Calculated properties

According to r2SCAN meta-GGA, Co8Si (I4/mmm) (partner: Si(111), face: (3 0 1)) has a work of adhesion to Si(111) by r2SCAN of 3.12 J/m².